Calculated properties

* hexagonal CuCo$_{2}$AuO$_{4}$ [No. 187]: r²SCAN+U shear modulus of elasticity 75 GPa, elastic modulus (E) 201 GPa
* monoclinic In$_{4}$AlGaN$_{6}$ [No. 6], uniaxial [100] strain of +2%: DFT (PBEsol) ΔE vs. the undeformed cell 3.142 meV per atom, uniaxial tensile stress (negative in compression) 3.693 GPa
* trigonal Sn$_{2}$SiC [No. 156], uniaxial [0001] strain of +1%: r2SCAN meta-GGA (remark: without LO-TO splitting) highest-frequency Γ mode without LO–TO splitting 535 cm^-1
* LaPd2Cd [R-3m]: DFT (PBEsol) lowest optical phonon frequency at Γ (imaginary shown as negative) 72.70 cm^-1, phonon-limited in-plane resistivity ρ$_{ab}$ at 300 K 17.34 micro-ohm cm, c-axis electron-phonon resistivity at 300 K 49.98 micro-ohm cm, e-ph coupling constant 0.416, mean free path of electrons at 300 K 6.277 nm
* monoclinic Au$_{2}$TeS$_{2}$ [No. 12]: r²SCAN+rVV10, for the best-conducting or the mean polarisation (remark: above a zero of ε1 at 1.58 eV that is too damped to count) lowest plasmon energy for the most conductive or the average polarisation 15.61 eV
* monoclinic Cs$_{3}$LaAc$_{2}$O$_{6}$ [No. 12]: r2SCAN meta-GGA hull distance 6 meV per atom, E$_{coh}$ per atom 5.26 eV/atom, density 6.74 g/cm3, ΔH$_{f}$ (incl. SOC) -2.751 eV/atom
* V2MoAl [P42/mmc]: r2SCAN meta-GGA volume dependence of the magnetic moment, ∂ln m/∂ln V 1.40, B 192 GPa
* ThCr2Si2-type CeIr$_{2}$Si$_{2}$: r2SCAN meta-GGA interband imaginary permittivity ε″ at 3 eV 12, interband imaginary permittivity ε″ at 5 eV 9.5
* tetragonal Cs$_{3}$CdCl$_{5}$ [No. 140]: r²SCAN+rVV10 and r²SCAN Frohlich constant for electrons 5.02, polaronic binding energy of a conduction electron 89 meV, electron polaron effective mass 2.2 m0, average longitudinal optical (LO) phonon energy 16 meV
* rhombohedral Ti$_{2}$Ta$_{2}$NbC$_{5}$ [No. 160]: r2SCAN meta-GGA average QTAIM charge of Ti 1.80 e, average QTAIM charge of Ta 2.02 e, average QTAIM charge of Nb 1.86 e, average QTAIM charge of C -1.90 e
* Zr6PtO [P-1]: r2SCAN meta-GGA NN Zr–O separation 2.19 angstrom, NN Zr–Pt separation 2.71 angstrom
* trigonal InGaVF$_{6}$ [No. 149]: r²SCAN+U B/G ratio 3.16, longitudinal sound velocity v$_{L}$ 3.81 km s⁻¹, v$_{t}$ 1.80 km s⁻¹, average sound velocity 2.02 km s⁻¹, Debye temperature 238 K, minimal lattice thermal conductivity (k$_{min}$) 0.64 W/(m·K)
* tetragonal ScHf$_{4}$TaGe$_{4}$ [No. 83]: r2SCAN meta-GGA ρλ figure of merit along the worst transport axis 20.2 ×10⁻¹⁶ Ω m², spin polarization of the current 18 %
* hexagonal ZrRhGe [No. 189]: r2SCAN meta-GGA Zr 4d projected DOS at the Fermi level (states/eV per Zr atom) 0.20, Rh 4d projected DOS at the Fermi level (states/eV per Rh atom) 0.12, Ge 4s projected DOS at the Fermi level (states/eV per Ge atom) 0.009, Ge 4p projected DOS at the Fermi level (states/eV per Ge atom) 0.052
* Fe5CoGa2 [Pbam]: r2SCAN meta-GGA largest atom-resolved magnetic moment 2.72 μ_B, magnetisation μ$_{0M}$ 1.72 T, modulus of the electron spin polarization P(E$_{F}$) 1 %, energy gain of the FM state over the most stable alternative spin configuration 135 meV per magnetic atom
* orthorhombic Y$_{2}$Fe$_{2}$In [No. 65]: HSE06 hybrid DFT calculated bandgap energy 0.00 eV